Computed values

NbCrMn4 (F-43m)
functional: DFT (r2SCAN)
N(E<sub>F</sub>): 0.59 per eV per atom

ordered TiIn<sub>0.5</sub>Ga<sub>0.5</sub> (No. 123)
functional: DFT (r2SCAN)
N(E<sub>F</sub>): 0.63 per eV per atom